[PBEsol] N₃ScW (space group P2₁/m, monoclinic): volume of the unit cell = 136.9 Å³, number of atoms in the cell = 10
[PET-MAD-S 1.6 (machine-learned potential)] AlCaHSi (space group P3m1, trigonal): volume of the unit cell (4 atoms) = 69.50 Å³, volume per atom = 17.37 Å³
[PBEsol] GeH₂Sr₃ (space group Cmcm, orthorhombic): volume of the unit cell (Z = 4) = 591.0 Å³
[r2SCAN+SOC] Al₂CuPtTi₂ (space group P6̄m2, hexagonal): volume of the unit cell (Z = 1) = 89.56 Å³
[N12] N₆Ti₂VZr₃ (space group P3̄m1, trigonal): volume of the unit cell (12 atoms) = 123.8 Å³
[r2SCAN+rVV10] Cs2NiSe4 (space group C2/m): volume of the unit cell = 446.6 Å³, number of formula units Z = 2
[r2SCAN+rVV10] rorisite (calcium chloride fluoride): volume of the unit cell (Z = 2) = 100.7 Å³
[PBEsol] magnesium dichloride (MgCl₂) (space group Fm3̄m, cubic): volume of the unit cell = 248.1 Å³, number of atoms in the cell = 12, volume per atom = 20.68 Å³